At the r²SCAN+rVV10 level, the (101) surface of Ba3In2P4 (C2/c) (ending in In over P) shows a surface energy of 0.57 J/m2.

According to r2SCAN meta-GGA, SbAl<sub>7</sub>As<sub>8</sub> (#25) has a density of 3.924 g/cm³, a mean distance to the nearest neighbour of 2.471 Å, a lattice constant a of 4.043 Å, a lattice constant b of 8.189 Å, a lattice constant c of 11.63 Å and a mean distance from the Sb site to its 4 nearest neighbours of 2.762 Å.

According to r²SCANh, Cu16Ga16Te16SeS15 (P1) has a computed band gap of 1.59 eV.

Experiment gives Al2Ca3As4 (C2/c) a density of 3.71 g/cm³ (X-ray density, X-ray diffraction). According to r2SCAN meta-GGA, Al<sub>2</sub>Ca<sub>3</sub>As<sub>4</sub> (#58) has an energy above hull of 0.0 meV/atom, a cohesive energy of 3.92 eV/atom and a density of 3.63 g/cm³.

At the r2SCAN meta-GGA level, Y4Zr3O12 (P1) shows a switching barrier upper bound of 95.2 meV/atom, a polar well depth upper bound of 95.2 meV/atom, an ideal switching field upper bound of 48.2 MV/cm and a non-polar reference's energy above the crystal of 95.2 meV/atom.

According to r2SCAN meta-GGA, Co<sub>6</sub>Si<sub>2</sub>B(10-10) surface (#189) (Co termination above Si) has a moment within spheres of topmost atoms (Co) of 1.69 μB.

According to r2SCAN meta-GGA, YAu2In (P63/mmc) has a mean Bader basin volume (Y) of 15.5 Å³, a mean Bader basin volume (Au) of 25.1 Å³ and a mean Bader basin volume (In) of 21.1 Å³.

At the r²SCAN+rVV10 level, AgBS2 (C2/c) shows an elastic constant (C46) of -3.2 GPa.

At the an index that was given by hand level, Na4Sr2SiAs4 (Cc) (gap: HSE06, wavelength: 365, pitch: 164, height: 292) (remark: with an index that was given by hand) shows an efficiency of a flat lens's zone at 365 nm of 12.2 %, a film's refractive index n at 365 nm of 3.00 and a film's extinction coefficient k at 365 nm of 1.20.

At the r2SCAN meta-GGA level, Tl2Ag2F7 (Cmmm) shows a states at the Fermi level of 0.11 per eV per atom.

At the HSE06 hybrid DFT level, a neutral Cs interstitial in Cs2IrPdO6 (P-3m1) (30-atom cell) (remark: not the ground state; doubtful: the cell's symmetry or starting geometry may have kept it from a lower structure) shows a computed gap between filled and empty levels of 0.080 eV.

According to r2SCAN meta-GGA, Zn2PN3 (Cmc21) has a mean longitudinal polar phonon of 83 meV.